[r2SCAN+rVV10] CaLaNi2 [R3m]: volume of the conventional unit cell (hexagonal axes, Z = 3) = 305.8 Å³, volume per atom = 25.48 Å³
[r2SCAN] CaSO3 [P63]: cell volume (Z = 8) = 540.8 Å³
[EAM (force field)] FePtPd [P1]: conventional cell volume (Z = 2) = 81.24 Å³
[r2SCAN+D4] C8H6Te2 [P21/c]: unit cell volume = 434.0 Å³, number of formula units Z = 2
[r2SCAN] Ta3GaC [Pm-3m]: unit cell volume = 77.40 Å³, number of atoms in the cell = 5
[r2SCAN] HfTi3Zn4 [P4/mmm]: unit cell volume (8 atoms) = 126.5 Å³
[r2SCAN+rVV10] AgGa2As [Pm]: volume of the unit cell (80 atoms) = 1588 Å³
[r2SCAN] TbPdSb [P63/mmc]: unit cell volume = 137.2 Å³, number of atoms in the cell = 6
[r2SCAN] Ca2Ag3Ga [R-3m]: volume of the unit cell (hexagonal axes, Z = 3) = 385.3 Å³, volume per atom = 21.41 Å³
[HSE06] AgCuZnSiTe4 [I-4]: volume of the unit cell (Z = 2) = 455.5 Å³
[r2SCAN] RbTa2W2N5 [P-6m2]: unit cell volume = 115.4 Å³, number of formula units Z = 1
[PBE] BaPO3 [P21/c]: unit-cell volume = 359.0 Å³, number of formula units Z = 4
[PET-MAD-S 1.6 (machine-learned potential)] Y4SnTe4 [C2/m]: conventional cell volume (Z = 2) = 595.9 Å³, volume per atom = 33.11 Å³
[HSE03] TaPd2Ni [P4/mmm]: volume of the conventional unit cell = 57.23 Å³, number of formula units Z = 1, volume per atom = 14.31 Å³
[r2SCAN] TiWCO [R3m]: cell volume V (hexagonal axes, Z = 3) = 126.1 Å³
[r2SCAN] Ca4Pd4Sn3 [C2/c]: unit cell volume = 1021 Å³, number of formula units Z = 4
[r2SCAN+rVV10] CuICl [Cm]: volume of the unit cell (6 atoms) = 158.6 Å³
[PBE] Na [Im-3m]: conventional cell volume (2 atoms) = 75.57 Å³
[PET-OMat-S (machine-learned potential)] Y4BSe3 [Cmmm]: volume of the conventional unit cell = 369.6 Å³, number of atoms in the cell = 16
[rVV10] Sc2InGaS6 [Pm]: conventional cell volume = 241.9 Å³, number of formula units Z = 1
[PBE+D3(BJ)] In3Al2GaS2Se4 [Cm]: unit cell volume (Z = 2) = 616.5 Å³
[r2SCAN] Ba2La2MgTi3O12 [P-3]: conventional cell volume = 747.6 Å³, number of formula units Z = 3
[SOGGA] BaZnGa2In [I-4m2]: unit-cell volume = 226.1 Å³, number of atoms in the cell = 10
[r2SCAN] Ag2S3 [Fdd2]: unit cell volume (Z = 8) = 832.8 Å³